{"compound": "Hg2Cd6S7Se", "space_group": "P3m1", "method": "hybrid DFT (HSE06)", "cell volume V [Å³]": 417.7, "number of formula units Z": 1}
{"compound": "carbon dioxide-III", "space_group": "Cmce", "method": "rVV10", "remark": "doubtful: two programs disagree under rVV10", "conventional cell volume (Z = 4) [Å³]": 167.8, "volume per atom [Å³]": 13.99}
{"compound": "ZrNbCN", "space_group": "R3m", "method": "MACE-MPA-0 (machine-learned potential)", "volume of the unit cell (hexagonal axes, 12 atoms) [Å³]": 141.8}
{"compound": "wurtzite GaP", "space_group": "P63mc", "method": "DFT-PBEsol", "volume of the unit cell (Z = 2) [Å³]": 80.26}
{"compound": "Zr3Ag3Hg2", "space_group": "Pmm2", "method": "PET-OMat-S (machine-learned potential)", "volume of the conventional unit cell [Å³]": 164.5, "number of atoms in the cell": 8, "volume per atom [Å³]": 20.56}
{"compound": "PbS2", "space_group": "P-3m1", "method": "r2SCAN+rVV10", "unit cell volume [Å³]": 72.84, "number of formula units Z": 1, "volume per atom [Å³]": 24.28}
{"compound": "InTi2C", "space_group": "R3m", "method": "DFT-PBEsol", "cell volume (hexagonal axes) [Å³]": 176.2, "number of atoms in the cell": 12}
{"compound": "VMoB2", "space_group": "Amm2", "method": "PET-OMat-S (machine-learned potential)", "unit-cell volume (8 atoms) [Å³]": 77.96}